| Crystal | Space group | Theory | Result |
|---|---|---|---|
| monoclinic lithium hafnium zirconium nitride (Li2HfZr3N6) | Cm | DFT-HSE06 | conventional cell volume 279.9 Å³; number of formula units Z 2; volume per atom 11.66 Å³ |
| rhombohedral InGaSSe | R3m | r2SCAN+D3(BJ) | conventional cell volume (hexagonal axes) 302.5 Å³; number of atoms in the cell 12; volume per atom 25.21 Å³ |
| CdHgSeTe | R3m | DFT-PBEsol | conventional cell volume (hexagonal axes) 375.2 Å³; number of formula units Z 3 |
| rhombohedral Sb4Te2Se | R-3m | r2SCAN+rVV10 | conventional cell volume (hexagonal axes) 1304 Å³; number of formula units Z 6 |
| orthorhombic lanthanum aluminum selenide (LaAlSe2) | Pmn21 | HISS | conventional cell volume (Z = 2) 194.4 Å³ |
| elpasolite Cs2NaBiF6 | Fm-3m | DFT-r2SCAN | conventional cell volume (40 atoms) 767.2 Å³ |
| Al7Mn2 | C2/m | PET-OMat-S (machine-learned potential) | conventional cell volume (Z = 2) 258.9 Å³ |
| cubic hafnium iron germanide (HfFe2Ge) | Fm-3m | DFT (LDA) | conventional cell volume 201.1 Å³; number of atoms in the cell 16 |
| monoclinic potassium sodium molybdenum carbide (K7Na8MoC16) | Pm | DFT-r2SCAN | conventional cell volume (32 atoms) 614.7 Å³ |
| Mn2Co2Pd2GaAl | P-4m2 | DFT-HSE06 | conventional cell volume 111.3 Å³; number of atoms in the cell 8 |
| SrCa3S4 | P4/mmm | DFT-PBEsol | conventional cell volume (8 atoms) 188.6 Å³; volume per atom 23.57 Å³ |
| trigonal europium cadmium phosphide (EuCd2P2) | P-3m1 | DFT-PBEsol | conventional cell volume 110.1 Å³; number of formula units Z 1; volume per atom 22.02 Å³ |
| Ga15Mo8BO48 | Fmm2 | r2SCANh | conventional cell volume 2935 Å³; number of atoms in the cell 288 |
| orthorhombic Ca-Rh-Zn compound CaRhZn | Imma | PET-OMAD-S (machine-learned potential) | conventional cell volume 210.1 Å³; number of formula units Z 4 |
| tetragonal Hf-Os-Tl compound Hf2OsTl | P4/mmm | DFT-r2SCAN | conventional cell volume (4 atoms) 79.92 Å³; volume per atom 19.98 Å³ |
| cubic Ni-Rh-Zn compound NiRh2Zn | Fm-3m | DFT-r2SCAN | conventional cell volume (Z = 4) 206.6 Å³ |
| MgV2O6 | C2/m | DFT-PBEsol | conventional cell volume (Z = 2) 236.7 Å³ |
| hexagonal Sr-Ag-Bi compound SrAgBi | P63/mmc | r2SCAN+rVV10 | conventional cell volume 177.2 Å³; number of formula units Z 2; volume per atom 29.54 Å³ |
| α-bismuth pyrostannate | Cc | DFT-r2SCAN | conventional cell volume 1236 Å³; number of formula units Z 8 |
| cubic Pd-Cu compound PdCu7 | Fm-3m | GFN1-xTB (tight binding) | conventional cell volume (32 atoms) 445.6 Å³; volume per atom 13.93 Å³ |
| cubic hafnium titanium nitride (Hf3TiN4) | Pm-3m | PET-OMat-S (machine-learned potential) | conventional cell volume 89.84 Å³; number of formula units Z 1 |
| orthorhombic lanthanum zinc oxide (La4Zn3O9) | Pnma | DFT-r2SCAN | conventional cell volume 890.2 Å³; number of atoms in the cell 64 |
| orthorhombic lead(II,IV) oxide | Pbam | DFT-r2SCAN | conventional cell volume (Z = 2) 238.6 Å³ |
| MgCdGe | F-43m | DFT-HSE06 | conventional cell volume 266.9 Å³; number of formula units Z 4 |